## monoclinic AuGeNbO₅ (space group P2₁/c)
r2SCAN meta-GGA results
volume of the unit cell (Z = 4): 428.2 Å³
volume per atom: 13.38 Å³

## tetragonal CaNb₂Pt₂ (space group I4/mmm)
PET-OMat-S (machine-learned potential) results
volume of the unit cell: 208.1 Å³
number of formula units Z: 2

## Cu3Au-type Pt₃In
MS2 results
volume of the unit cell: 63.19 Å³
number of formula units Z: 1

## trigonal CaMn₂S₃ (space group P-3m1)
PET-OMat-S (machine-learned potential) results
volume of the unit cell (6 atoms): 116.0 Å³

## monoclinic WMoCr₂C₂ (space group Pm)
DFT-LDA results
volume of the unit cell: 64.80 Å³
number of formula units Z: 1
volume per atom: 10.80 Å³

## Ti6FeCo (space group Amm2)
r2SCAN meta-GGA results
volume of the unit cell: 248.6 Å³
number of atoms in the cell: 16

## tetragonal Zn₂GeS₄ (space group I-4)
r2SCAN meta-GGA results
volume of the unit cell (Z = 2): 289.2 Å³

## skutterudite PrRu₄P₁₂
LAK results
volume of the unit cell (34 atoms): 538.6 Å³
volume per atom: 15.84 Å³